Computed values

r2SCAN+rVV10 gives WTeSe (space group C2/m, monoclinic) (at a temperature of 300 K) (remark: metallic, and in good metals electrons carry most of the heat; the lattice part leaves out scattering by electrons, so may be too high) a lattice thermal conductivity along the a axis within a single 100 nm grain of 2.0 W/(m·K), a lattice thermal conductivity along the b axis within a single 100 nm grain of 6.6 W/(m·K) and a single-grain lattice thermal conductivity κl (c axis, 100 nm grain) of 9.6 W/(m·K).